Computed values

r2SCAN predicts that ScPa2B6C3 (P6/mmm, no. 191) has an interband contribution to ε_2 at 3 eV of 12 and an interband contribution to ε_2 at 5 eV of 8.4.
r2SCAN predicts that AlCs3O3 (P21/c, no. 14) has a B/G of 2.53, a longitudinal elastic wave velocity (v_l) of 2.83 km/s, a S-wave velocity V_S of 1.44 km/s, a mean sound speed of 1.62 km/s, a θ_D of 167 K and a κ_L,min of 0.39 W/m-K.
r2SCAN with HSE06 band edges gives N vacancy in MgMoN2 (P63/mmc) a transition level ε(1+/0) measured from the VBM of 0.26 eV, a transition level ε(1+/0) measured down from the CBM of 0.99 eV, a transition level ε(0/1−) measured from the VBM of 0.67 eV and a transition level ε(0/1−) measured down from the CBM of 0.58 eV.
r2SCAN with HSE06 band edges gives interstitial O in α-Mg2V2O7 (P21/c) an E_ZPL (hole capture, initial charge -2) of 2.74 eV, a lattice relaxation energy for hole capture by the -2 charge state of 1.18 eV, a mean phonon energy E_ph for capture of a hole by the -2 charge state of 38 meV, a lower limit on the Huang–Rhys factor for hole capture by a center of charge -2 of 30.6, a classical barrier height E_b for nonradiative h⁺ capture at q = -2 of 0.52 eV and an emission peak energy for radiative hole capture in charge state -2 of 1.56 eV.
HSE06 gives N on O's site in Ca2Pt3O8 (R-3m) (site 6c at 0 0 0.1) a transition level ε(0/1−) measured from the VBM of 1.20 eV and a transition level ε(0/1−) measured down from the CBM of 1.71 eV.
PBEsol predicts that In6NP4As (R3, no. 146) (-1% biaxial strain in the (0001) plane) has a lowest zone-centre optic mode frequency (negative when imaginary) of 49.47 cm-1.
r2SCAN gives NbTiSi2Sb2 (P4mm, no. 99) an average partial charge on titanium by Bader partitioning of 1.27 e, an average partial charge on niobium by Bader partitioning of 0.94 e, an average partial charge on silicon by Bader partitioning of -0.52 e and an average partial charge on antimony by Bader partitioning of -0.59 e.
r2SCAN+rVV10 predicts that Ni2In3 (01-11) covered by ZrB2 (10-11) has a work of separation (WoS) of 2.45 J m⁻², a d_min (film–substrate) of 2.04 angstrom and a contact potential difference V_CPD of -0.10 eV.
r2SCAN predicts that InAu2Ca (Fm-3m, no. 225) has a Bader volume averaged over Ca sites of 12.5 Å3, a Bader volume averaged over Au sites of 26.3 Å3 and a Bader volume averaged over In sites of 20.1 Å3.
r2SCAN predicts that a cadmium–vacancy defect pair (CdGa–VGa) in cubic gallium(III) phosphide (remark: Cd_Ga–v_Ga can rearrange into a lower defect) has a transition level ε(2−/3−) measured from the VBM of 0.98 eV and a transition level ε(3−/4−) measured from the VBM of 1.46 eV.
r2SCAN shifted to the HSE06 gap gives PtTl2Cs2O6 (C2/m, no. 12) a theoretical onset–gap separation (E_onset − E_gap) of 0.52 eV, an energy at which direct absorption first reaches 10 per micrometre of 3.22 eV, an α_direct at λ = 589 nm of 0.00 per μm and a η_max of an ideal 0.5 μm thick solar cell (direct transitions only) of 4.9 %.
r2SCAN predicts that Ge3MoN4 (Pnc2) has a V/N of 13.1 A^3/atom.